First-principles data

r2SCAN + SOC predicts that hole-type charge carriers in zinc blende cadmium telluride in #216 (remark: The undoped crystal's own electrons and holes change the coefficient by 10 μV/K or more up to 10¹⁸ per cm³ at 900 K, and the second set's often at heavier doping and lower temperature too. Those values hang on the gap, and on giving electrons and holes the same relaxation time. r2SCAN usually makes a gap too narrow. HSE06 gives these bands a gap of 1.28 eV) has a (PF/τ)_max (900 K, abs(S) ≥ 100 μV/K) of 33 ×10¹⁰ W/(m K² s). r2SCAN+D3(BJ)-ATM gives ordered Zr₀.₂₅Ti₀.₂₅Hf₀.₅O₂ in #21 (using the ZrTiGe₂O₈ cell parameters) a calculated minimum direct energy gap of 3.859 eV. DFT-HSE06 predicts that Pr2TiO5 in Pnma (remark: 4f levels left out) has a calculated smallest valence-to-conduction band separation at the same k-point of 5.27 eV. r2SCAN+U gives chromium orthovanadate-III (T/K = 600) a lattice thermal conductivity κL in the a direction of 13 W/(m·K), a κL along b of 12 W/(m·K) and a κph ∥ c of 13 W/(m·K).